Simulation summary

When Ba2Mg2Sb3 (C2/m) is calculated with r2SCAN + spin-orbit coupling (remark: The undoped crystal's own electrons and holes change the coefficient by 10 μV/K or more up to 10¹⁸ per cm³ at 600 K and up to 10¹⁹ at 900 K, and the second set's often at heavier doping and lower temperature too. Those values hang on the gap, and on giving electrons and holes the same relaxation time. r2SCAN usually makes a gap too narrow. HSE06 gives these bands a gap of 0.68 eV), the intrinsic electrical conductivity divided by the relaxation time at room temperature is 0.00038 ×10¹⁸ per Ω m s, the intrinsic electrical conductivity divided by the relaxation time at 600 K is 0.081 ×10¹⁸ per Ω m s and the intrinsic electrical conductivity divided by the relaxation time at 900 K is 0.54 ×10¹⁸ per Ω m s.

When MoLa3N5 (No. 140) is calculated with r2SCAN + spin-orbit coupling (remark: The undoped crystal's own electrons and holes change the coefficient by 10 μV/K or more up to 10¹⁹ per cm³ at 900 K, and the second set's often at heavier doping and lower temperature too. Those values hang on the gap, and on giving electrons and holes the same relaxation time. r2SCAN usually makes a gap too narrow. HSE06 gives these bands a gap of 1.48 eV), the intrinsic electrical conductivity divided by the relaxation time at 600 K is 0.0012 ×10¹⁸ per Ω m s and the intrinsic electrical conductivity divided by the relaxation time at 900 K is 0.051 ×10¹⁸ per Ω m s.

When NbS3-I (P-1) is calculated with HSE06 + spin-orbit coupling, the intrinsic electrical conductivity divided by the relaxation time at 600 K is 0.00040 ×10¹⁸ per Ω m s and the intrinsic electrical conductivity divided by the relaxation time at 900 K is 0.023 ×10¹⁸ per Ω m s.

We ran r2SCAN + spin-orbit coupling on GaCa2GeN (No. 11) (remark: The undoped crystal's own electrons and holes change the coefficient by 10 μV/K or more up to 10¹⁹ per cm³ at 300 K, up to 10¹⁹ at 600 K and up to 10²⁰ at 900 K, and the second set's often at heavier doping and lower temperature too. Those values hang on the gap, and on giving electrons and holes the same relaxation time. r2SCAN usually makes a gap too narrow. HSE06 gives these bands a gap of 0.42 eV) and found that its undoped electrical conductivity over relaxation time along the best-conducting direction at room temperature is 1.0 ×10¹⁸ per Ω m s, its undoped electrical conductivity over relaxation time along the best-conducting direction at 600 K is 7.3 ×10¹⁸ per Ω m s, its undoped electrical conductivity over relaxation time along the best-conducting direction at 900 K is 18 ×10¹⁸ per Ω m s, its second-largest eigenvalue of the σ/τ tensor at zero doping and 300 K is 0.19 ×10¹⁸ per Ω m s, its second-largest eigenvalue of the σ/τ tensor at zero doping and 600 K is 1.3 ×10¹⁸ per Ω m s and its second-largest eigenvalue of the σ/τ tensor at zero doping and 900 K is 2.8 ×10¹⁸ per Ω m s.

When IrBaP (No. 198) is calculated with HSE06 + spin-orbit coupling, the intrinsic electrical conductivity divided by the relaxation time at room temperature is 110 ×10¹⁸ per Ω m s, the intrinsic electrical conductivity divided by the relaxation time at 600 K is 110 ×10¹⁸ per Ω m s and the intrinsic electrical conductivity divided by the relaxation time at 900 K is 110 ×10¹⁸ per Ω m s.

When gamma-MoC (P-6m2) is calculated with r2SCAN + spin-orbit coupling (remark: The undoped crystal's own electrons and holes change the coefficient by 10 μV/K or more up to 10²¹ per cm³ at 300 K, up to 10²¹ at 600 K and up to 10²¹ at 900 K, and the second set's often at heavier doping and lower temperature too. Those values hang on the overlap, and on giving electrons and holes the same relaxation time. r2SCAN can close a real gap. HSE06 gives these bands no gap), the intrinsic σ/τ along the a axis at room temperature is 380 ×10¹⁸ per Ω m s, the intrinsic σ/τ along the a axis at 600 K is 390 ×10¹⁸ per Ω m s, the intrinsic σ/τ along the a axis at 900 K is 390 ×10¹⁸ per Ω m s, the intrinsic σ/τ along c at room temperature is 280 ×10¹⁸ per Ω m s, the intrinsic σ/τ along c at 600 K is 280 ×10¹⁸ per Ω m s and the intrinsic σ/τ along c at 900 K is 290 ×10¹⁸ per Ω m s.

We ran HSE06 + spin-orbit coupling on ZnBeSi2P4 (No. 82) and found that its intrinsic electrical conductivity divided by the relaxation time at 900 K is 7e-05 ×10¹⁸ per Ω m s.

When Zn2Sr2As3 (No. 12) is calculated with HSE06 + spin-orbit coupling, the intrinsic electrical conductivity divided by the relaxation time at 600 K is 0.013 ×10¹⁸ per Ω m s and the intrinsic electrical conductivity divided by the relaxation time at 900 K is 0.17 ×10¹⁸ per Ω m s.

We ran HSE06 + spin-orbit coupling on BeCu2GeTe4 (No. 82) and found that its intrinsic σ/τ along the a axis at room temperature is 6.7e-05 ×10¹⁸ per Ω m s, its intrinsic σ/τ along the a axis at 600 K is 0.029 ×10¹⁸ per Ω m s, its intrinsic σ/τ along the a axis at 900 K is 0.29 ×10¹⁸ per Ω m s, its intrinsic σ/τ along c at room temperature is 6.3e-05 ×10¹⁸ per Ω m s, its intrinsic σ/τ along c at 600 K is 0.028 ×10¹⁸ per Ω m s and its intrinsic σ/τ along c at 900 K is 0.28 ×10¹⁸ per Ω m s.

We ran r2SCAN + spin-orbit coupling on CuYSrSe2S (No. 63) and found that its intrinsic electrical conductivity divided by the relaxation time at 900 K is 0.0015 ×10¹⁸ per Ω m s.

When tetragonal BiLaOS2 is calculated with r2SCAN + spin-orbit coupling (remark: The undoped crystal's own electrons and holes change the coefficient by 10 μV/K or more up to 10¹⁸ per cm³ at 600 K and up to 10¹⁹ at 900 K, and the second set's often at heavier doping and lower temperature too. Those values, of which some even have their sign reversed, hang on the gap, and on giving electrons and holes the same relaxation time. r2SCAN usually makes a gap too narrow. HSE06 gives these bands a gap of 0.68 eV), the intrinsic σ/τ along the a axis at room temperature is 0.00098 ×10¹⁸ per Ω m s, the intrinsic σ/τ along the a axis at 600 K is 0.23 ×10¹⁸ per Ω m s, the intrinsic σ/τ along the a axis at 900 K is 1.7 ×10¹⁸ per Ω m s, the intrinsic σ/τ along c at room temperature is 3.2e-06 ×10¹⁸ per Ω m s, the intrinsic σ/τ along c at 600 K is 0.00065 ×10¹⁸ per Ω m s and the intrinsic σ/τ along c at 900 K is 0.0069 ×10¹⁸ per Ω m s.

When arsenopyrite-type rhodium diphosphide is calculated with HSE06 + spin-orbit coupling, the intrinsic electrical conductivity divided by the relaxation time at 600 K is 0.0062 ×10¹⁸ per Ω m s and the intrinsic electrical conductivity divided by the relaxation time at 900 K is 0.16 ×10¹⁸ per Ω m s.

We ran HSE06 + spin-orbit coupling on AgAuIn2O4 (P-6m2) and found that its intrinsic electrical conductivity divided by the relaxation time at 600 K is 0.040 ×10¹⁸ per Ω m s and its intrinsic electrical conductivity divided by the relaxation time at 900 K is 0.43 ×10¹⁸ per Ω m s.

When SiTe (Cmc21) is calculated with r2SCAN + spin-orbit coupling (remark: The undoped crystal's own electrons and holes change the coefficient by 10 μV/K or more up to 10¹⁸ per cm³ at 600 K and up to 10¹⁹ at 900 K, and the second set's often at heavier doping and lower temperature too. Those values, of which some even have their sign reversed, hang on the gap, and on giving electrons and holes the same relaxation time. r2SCAN usually makes a gap too narrow. HSE06 gives these bands a gap of 0.91 eV), the intrinsic σ/τ along c at room temperature is 4.9e-05 ×10¹⁸ per Ω m s, the intrinsic σ/τ along c at 600 K is 0.056 ×10¹⁸ per Ω m s and the intrinsic σ/τ along c at 900 K is 0.74 ×10¹⁸ per Ω m s.

We ran r2SCAN + spin-orbit coupling on Ag2S3 (No. 43) (remark: The undoped crystal's own electrons and holes change the coefficient by 10 μV/K or more up to 10¹⁸ per cm³ at 900 K, and the second set's often at heavier doping and lower temperature too. Those values hang on the gap, and on giving electrons and holes the same relaxation time. r2SCAN usually makes a gap too narrow. HSE06 gives these bands a gap of 1.71 eV) and found that its intrinsic electrical conductivity divided by the relaxation time at 600 K is 0.00035 ×10¹⁸ per Ω m s and its intrinsic electrical conductivity divided by the relaxation time at 900 K is 0.016 ×10¹⁸ per Ω m s.

We ran HSE06 + spin-orbit coupling on CuPt-ordered AlGaAs2 (No. 160) and found that its intrinsic electrical conductivity divided by the relaxation time at 900 K is 0.00019 ×10¹⁸ per Ω m s.

We ran r2SCAN + spin-orbit coupling on BiInNi2Zr2 (No. 122) (remark: The undoped crystal's own electrons and holes change the coefficient by 10 μV/K or more up to 10¹⁹ per cm³ at 600 K and up to 10²⁰ at 900 K, and the second set's often at heavier doping and lower temperature too. Those values, of which some even have their sign reversed, hang on the gap, and on giving electrons and holes the same relaxation time. HSE06 gives these bands a gap of 0.50 eV) and found that its intrinsic σ/τ along the a axis at room temperature is 0.00019 ×10¹⁸ per Ω m s, its intrinsic σ/τ along the a axis at 600 K is 0.093 ×10¹⁸ per Ω m s, its intrinsic σ/τ along the a axis at 900 K is 0.94 ×10¹⁸ per Ω m s, its intrinsic σ/τ along c at room temperature is 0.00019 ×10¹⁸ per Ω m s, its intrinsic σ/τ along c at 600 K is 0.090 ×10¹⁸ per Ω m s and its intrinsic σ/τ along c at 900 K is 0.85 ×10¹⁸ per Ω m s.

When ZnSnSbAs (Cc) is calculated with r2SCAN + spin-orbit coupling (remark: The undoped crystal's own electrons and holes change the coefficient by 10 μV/K or more up to 10¹⁸ per cm³ at 300 K, up to 10¹⁹ at 600 K and up to 10¹⁹ at 900 K, and the second set's often at heavier doping and lower temperature too. Those values, of which some even have their sign reversed, hang on the gap, and on giving electrons and holes the same relaxation time. r2SCAN usually makes a gap too narrow. HSE06 gives these bands a gap of 0.45 eV), the undoped electrical conductivity over relaxation time along the best-conducting direction at room temperature is 0.13 ×10¹⁸ per Ω m s, the undoped electrical conductivity over relaxation time along the best-conducting direction at 600 K is 0.75 ×10¹⁸ per Ω m s, the undoped electrical conductivity over relaxation time along the best-conducting direction at 900 K is 2.0 ×10¹⁸ per Ω m s, the second-largest eigenvalue of the σ/τ tensor at zero doping and 300 K is 0.077 ×10¹⁸ per Ω m s, the second-largest eigenvalue of the σ/τ tensor at zero doping and 600 K is 0.47 ×10¹⁸ per Ω m s and the second-largest eigenvalue of the σ/τ tensor at zero doping and 900 K is 1.3 ×10¹⁸ per Ω m s.

When spinel In5AgS8 is calculated with HSE06 + spin-orbit coupling, the intrinsic electrical conductivity divided by the relaxation time at 600 K is 0.0017 ×10¹⁸ per Ω m s and the intrinsic electrical conductivity divided by the relaxation time at 900 K is 0.056 ×10¹⁸ per Ω m s.

When PtSeO3 (P21/m) is calculated with r2SCAN + spin-orbit coupling, the undoped electrical conductivity over relaxation time along the best-conducting direction at 900 K is 0.00014 ×10¹⁸ per Ω m s, the second-largest eigenvalue of the σ/τ tensor at zero doping and 900 K is 7.7e-05 ×10¹⁸ per Ω m s and the undoped σ/τ along the least conducting axis at 900 K is 3.9e-05 ×10¹⁸ per Ω m s.

We ran HSE06 + spin-orbit coupling on Bi6Sr4O19 (No. 197) and found that its intrinsic electrical conductivity divided by the relaxation time at 900 K is 0.0014 ×10¹⁸ per Ω m s.

When BiLaOSe2 (No. 129) is calculated with r2SCAN + spin-orbit coupling (remark: The undoped crystal's own electrons and holes change the coefficient by 10 μV/K or more up to 10¹⁹ per cm³ at 600 K and up to 10²⁰ at 900 K, and the second set's often at heavier doping and lower temperature too. Those values, of which some even have their sign reversed, hang on the gap, and on giving electrons and holes the same relaxation time. r2SCAN usually makes a gap too narrow. HSE06 gives these bands a gap of 0.44 eV), the intrinsic electrical conductivity divided by the relaxation time at room temperature is 0.012 ×10¹⁸ per Ω m s, the intrinsic electrical conductivity divided by the relaxation time at 600 K is 0.66 ×10¹⁸ per Ω m s and the intrinsic electrical conductivity divided by the relaxation time at 900 K is 3.0 ×10¹⁸ per Ω m s.

We ran r2SCAN + spin-orbit coupling on Ag2S (P212121) (remark: The undoped crystal's own electrons and holes change the coefficient by 10 μV/K or more up to 10²⁰ per cm³ at 300 K, up to 10²⁰ at 600 K and up to 10²⁰ at 900 K, and the second set's often at heavier doping and lower temperature too. Those values, of which some even have their sign reversed, hang on the overlap, and on giving electrons and holes the same relaxation time. r2SCAN can close a real gap. HSE06 gives these bands a gap of 0.11 eV) and found that its intrinsic electrical conductivity divided by the relaxation time at room temperature is 1.9 ×10¹⁸ per Ω m s, its intrinsic electrical conductivity divided by the relaxation time at 600 K is 4.2 ×10¹⁸ per Ω m s and its intrinsic electrical conductivity divided by the relaxation time at 900 K is 7.1 ×10¹⁸ per Ω m s.

When LaInTe2 (Amm2) is calculated with HSE06 + spin-orbit coupling, the intrinsic electrical conductivity divided by the relaxation time at room temperature is 0.0011 ×10¹⁸ per Ω m s, the intrinsic electrical conductivity divided by the relaxation time at 600 K is 0.15 ×10¹⁸ per Ω m s and the intrinsic electrical conductivity divided by the relaxation time at 900 K is 1.0 ×10¹⁸ per Ω m s.

When AlMg14CuO16 (No. 47) is calculated with r2SCAN + spin-orbit coupling (remark: The undoped crystal's own electrons and holes change the coefficient by 10 μV/K or more up to 10¹⁸ per cm³ at 900 K, and the second set's often at heavier doping and lower temperature too. Those values hang on the gap, and on giving electrons and holes the same relaxation time. r2SCAN usually makes a gap too narrow. HSE06 gives these bands a gap of 2.64 eV), the intrinsic electrical conductivity divided by the relaxation time at 900 K is 0.0053 ×10¹⁸ per Ω m s.

We ran HSE06 + spin-orbit coupling on Bi2Ba5OSe (No. 123) and found that its intrinsic electrical conductivity divided by the relaxation time at room temperature is 0.00019 ×10¹⁸ per Ω m s, its intrinsic electrical conductivity divided by the relaxation time at 600 K is 0.037 ×10¹⁸ per Ω m s and its intrinsic electrical conductivity divided by the relaxation time at 900 K is 0.27 ×10¹⁸ per Ω m s.

We ran r2SCAN + spin-orbit coupling on IrCuSiS4 (No. 74) (remark: The undoped crystal's own electrons and holes change the coefficient by 10 μV/K or more up to 10¹⁸ per cm³ at 900 K, and the second set's often at heavier doping and lower temperature too. Those values hang on the gap, and on giving electrons and holes the same relaxation time. r2SCAN usually makes a gap too narrow. HSE06 gives these bands a gap of 2.05 eV) and found that its intrinsic electrical conductivity divided by the relaxation time at 900 K is 0.0024 ×10¹⁸ per Ω m s.

We ran r2SCAN + spin-orbit coupling on Ga3InN4 (No. 156) (remark: The undoped crystal's own electrons and holes change the coefficient by 10 μV/K or more up to 10¹⁸ per cm³ at 900 K, and the second set's often at heavier doping and lower temperature too. Those values hang on the gap, and on giving electrons and holes the same relaxation time. r2SCAN usually makes a gap too narrow. HSE06 gives these bands a gap of 1.85 eV) and found that its intrinsic σ/τ along the a axis at 600 K is 0.00023 ×10¹⁸ per Ω m s, its intrinsic σ/τ along the a axis at 900 K is 0.012 ×10¹⁸ per Ω m s, its intrinsic σ/τ along c at 600 K is 0.00022 ×10¹⁸ per Ω m s and its intrinsic σ/τ along c at 900 K is 0.011 ×10¹⁸ per Ω m s.

When Bi4Se3S3 (No. 26) is calculated with r2SCAN + spin-orbit coupling (remark: The undoped crystal's own electrons and holes change the coefficient by 10 μV/K or more up to 10¹⁹ per cm³ at 900 K, and the second set's often at heavier doping and lower temperature too. Those values hang on the gap, and on giving electrons and holes the same relaxation time. r2SCAN usually makes a gap too narrow. HSE06 gives these bands a gap of 1.11 eV), the intrinsic electrical conductivity divided by the relaxation time at 600 K is 0.0012 ×10¹⁸ per Ω m s and the intrinsic electrical conductivity divided by the relaxation time at 900 K is 0.035 ×10¹⁸ per Ω m s.

We ran r2SCAN + spin-orbit coupling on marcasite-type iron diselenide (remark: The undoped crystal's own electrons and holes change the coefficient by 10 μV/K or more up to 10¹⁸ per cm³ at 600 K and up to 10¹⁹ at 900 K, and the second set's often at heavier doping and lower temperature too. Those values hang on the gap, and on giving electrons and holes the same relaxation time. r2SCAN usually makes a gap too narrow) and found that its intrinsic σ/τ along the a axis at 600 K is 0.0069 ×10¹⁸ per Ω m s, its intrinsic σ/τ along the a axis at 900 K is 0.17 ×10¹⁸ per Ω m s, its intrinsic electrical conductivity in the b direction divided by the relaxation time at 600 K is 0.0051 ×10¹⁸ per Ω m s, its intrinsic electrical conductivity in the b direction divided by the relaxation time at 900 K is 0.14 ×10¹⁸ per Ω m s, its intrinsic σ/τ along c at 600 K is 0.0045 ×10¹⁸ per Ω m s and its intrinsic σ/τ along c at 900 K is 0.12 ×10¹⁸ per Ω m s.

When AlGaMgTe3Se (No. 1) is calculated with r2SCAN + spin-orbit coupling, the intrinsic electrical conductivity divided by the relaxation time at 900 K is 0.00010 ×10¹⁸ per Ω m s.

We ran r2SCAN + spin-orbit coupling on NiBaC2 (No. 38) (remark: The undoped crystal's own electrons and holes change the coefficient by 10 μV/K or more up to 10¹⁸ per cm³ at 300 K, up to 10²⁰ at 600 K and up to 10²⁰ at 900 K, and the second set's often at heavier doping and lower temperature too. Those values, of which some even have their sign reversed, hang on the gap, and on giving electrons and holes the same relaxation time. r2SCAN usually makes a gap too narrow. HSE06 gives these bands a gap of 0.77 eV) and found that its intrinsic σ/τ along the a axis at room temperature is 0.0033 ×10¹⁸ per Ω m s, its intrinsic σ/τ along the a axis at 600 K is 0.28 ×10¹⁸ per Ω m s, its intrinsic σ/τ along the a axis at 900 K is 1.6 ×10¹⁸ per Ω m s, its intrinsic electrical conductivity in the b direction divided by the relaxation time at room temperature is 0.0041 ×10¹⁸ per Ω m s, its intrinsic electrical conductivity in the b direction divided by the relaxation time at 600 K is 0.37 ×10¹⁸ per Ω m s and its intrinsic electrical conductivity in the b direction divided by the relaxation time at 900 K is 2.2 ×10¹⁸ per Ω m s.